Formula	Space group	Theory	Result
Zn4Pd5Ti	P4/mmm, no. 123	r2SCAN	states at the Fermi level per eV per atom of its element (Ti 3d) 1.32; states at the Fermi level per eV per atom of its element (Pd 4d) 0.16; states at the Fermi level per eV per atom of its element (Zn 3d) 0.007
Y3RuAl3Sn2	P-62m	r2SCAN	states at the Fermi level per eV per atom of its element (Y 4d) 0.45; states at the Fermi level per eV per atom of its element (Ru 4d) 0.28; states at the Fermi level per eV per atom of its element (Al 3p) 0.15; states at the Fermi level per eV per atom of its element (Sn 5s) 0.003; states at the Fermi level per eV per atom of its element (Sn 5p) 0.15
Al3PdSc3Si2	P-62m, no. 189	r2SCAN	states at the Fermi level per eV per atom of its element (Sc 3d) 0.66; states at the Fermi level per eV per atom of its element (Pd 4d) 0.22; states at the Fermi level per eV per atom of its element (Al 3p) 0.23; states at the Fermi level per eV per atom of its element (Si 3p) 0.14
Y3Co3Ru	Cmcm	r2SCAN	states at the Fermi level per eV per atom of its element (Y 4d) 0.49; states at the Fermi level per eV per atom of its element (Co 3d) 0.54; states at the Fermi level per eV per atom of its element (Ru 4d) 0.59
GaPd2BaSb	P4/nmm, no. 129	r2SCAN	states at the Fermi level per eV per atom of its element (Ba 5d) 0.58; states at the Fermi level per eV per atom of its element (Pd 4d) 0.35; states at the Fermi level per eV per atom of its element (Ga 4s) 0.042; states at the Fermi level per eV per atom of its element (Ga 4p) 0.55; states at the Fermi level per eV per atom of its element (Sb 5s) 0.043; states at the Fermi level per eV per atom of its element (Sb 5p) 0.74
In2Pd5Ca	I4/mmm, no. 139	r2SCAN	states at the Fermi level per eV per atom of its element (Ca 3d) 0.21; states at the Fermi level per eV per atom of its element (Pd 4d) 0.23; states at the Fermi level per eV per atom of its element (In 5s) 0.062; states at the Fermi level per eV per atom of its element (In 5p) 0.40
TaV3Mo6	P-1	r2SCAN	states at the Fermi level per eV per atom of its element (Ta 5d) 0.46; states at the Fermi level per eV per atom of its element (V 3d) 0.75; states at the Fermi level per eV per atom of its element (Mo 4d) 0.38
In3Au4Y	R-3m, no. 166	r2SCAN	states at the Fermi level per eV per atom of its element (Y 4d) 0.76; states at the Fermi level per eV per atom of its element (Au 5d) 0.080; states at the Fermi level per eV per atom of its element (In 5s) 0.079; states at the Fermi level per eV per atom of its element (In 5p) 0.47
Au7Cu3	C2/m, no. 12	r2SCAN	states at the Fermi level per eV per atom of its element (Cu 3d) 0.093; states at the Fermi level per eV per atom of its element (Au 5d) 0.090
InPdTi4	P4/mmm, no. 123	r2SCAN	states at the Fermi level per eV per atom of its element (Ti 3d) 0.69; states at the Fermi level per eV per atom of its element (Pd 4d) 0.20; states at the Fermi level per eV per atom of its element (In 5s) 0.011; states at the Fermi level per eV per atom of its element (In 5p) 0.23
Al3Ni4Zr2	Cmce, no. 64	r2SCAN	states at the Fermi level per eV per atom of its element (Zr 4d) 1.18; states at the Fermi level per eV per atom of its element (Ni 3d) 0.62; states at the Fermi level per eV per atom of its element (Al 3p) 0.42
MnRuRhSn	F-43m	r2SCAN	states at the Fermi level per eV per atom of its element (Mn 3d) 0.31; states at the Fermi level per eV per atom of its element (Ru 4d) 0.96; states at the Fermi level per eV per atom of its element (Rh 4d) 0.55; states at the Fermi level per eV per atom of its element (Sn 5s) 0.020; states at the Fermi level per eV per atom of its element (Sn 5p) 0.12
Zn2Ru2YB	P4/mmm, no. 123	r2SCAN	states at the Fermi level per eV per atom of its element (Y 4d) 0.51; states at the Fermi level per eV per atom of its element (Ru 4d) 0.73; states at the Fermi level per eV per atom of its element (Zn 3d) 0.017; states at the Fermi level per eV per atom of its element (B 2p) 0.12
Bi4Mg3Sr2	Cmce, no. 64	r2SCAN+rVV10	states at the Fermi level per eV per atom of its element (Sr 4d) 0.14; states at the Fermi level per eV per atom of its element (Bi 6s) 0.010; states at the Fermi level per eV per atom of its element (Bi 6p) 0.47
K4AgNp3O12	Im-3m	r2SCAN+U	states at the Fermi level per eV per atom of its element (Ag 4d) 1.03; states at the Fermi level per eV per atom of its element (Np 6d) 0.007; states at the Fermi level per eV per atom of its element (Np 5f) 0.25; states at the Fermi level per eV per atom of its element (O 2p) 0.12
Sn6Mn6Pr	Immm, no. 71	r2SCAN	states at the Fermi level per eV per atom of its element (Pr 5d) 0.70; states at the Fermi level per eV per atom of its element (Mn 3d) 0.77; states at the Fermi level per eV per atom of its element (Sn 5s) 0.045; states at the Fermi level per eV per atom of its element (Sn 5p) 0.27
In4Ni2Y	Pnma, no. 62	r2SCAN	states at the Fermi level per eV per atom of its element (Y 4d) 0.54; states at the Fermi level per eV per atom of its element (Ni 3d) 0.43; states at the Fermi level per eV per atom of its element (In 5s) 0.060; states at the Fermi level per eV per atom of its element (In 5p) 0.27
Pt2PdFe	R3m, no. 160	r2SCAN	states at the Fermi level per eV per atom of its element (Fe 3d) 0.91; states at the Fermi level per eV per atom of its element (Pd 4d) 0.75; states at the Fermi level per eV per atom of its element (Pt 5d) 0.55
Ni12La2P7	P-6, no. 174	r2SCAN	states at the Fermi level per eV per atom of its element (La 5d) 0.38; states at the Fermi level per eV per atom of its element (La 4f) 0.050; states at the Fermi level per eV per atom of its element (Ni 3d) 0.50; states at the Fermi level per eV per atom of its element (P 3p) 0.26
Y2Co3Sn5	Cmc21	r2SCAN	states at the Fermi level per eV per atom of its element (Y 4d) 0.44; states at the Fermi level per eV per atom of its element (Co 3d) 0.96; states at the Fermi level per eV per atom of its element (Sn 5s) 0.036; states at the Fermi level per eV per atom of its element (Sn 5p) 0.24
Fe4Ni3	P-1	r2SCAN	states at the Fermi level per eV per atom of its element (Fe 3d) 0.65; states at the Fermi level per eV per atom of its element (Ni 3d) 0.49
Ga3ZnY	C2, no. 5	r2SCAN	states at the Fermi level per eV per atom of its element (Y 4d) 0.44; states at the Fermi level per eV per atom of its element (Zn 3d) 0.010; states at the Fermi level per eV per atom of its element (Ga 4s) 0.058; states at the Fermi level per eV per atom of its element (Ga 4p) 0.11
Al2AuHf	P4/mmm, no. 123	r2SCAN	states at the Fermi level per eV per atom of its element (Hf 5d) 0.77; states at the Fermi level per eV per atom of its element (Au 5d) 0.17; states at the Fermi level per eV per atom of its element (Al 3p) 0.16
GaY6S4	Cmcm, no. 63	r2SCAN	states at the Fermi level per eV per atom of its element (Y 4d) 0.73; states at the Fermi level per eV per atom of its element (Ga 4s) 0.016; states at the Fermi level per eV per atom of its element (Ga 4p) 0.21; states at the Fermi level per eV per atom of its element (S 3p) 0.054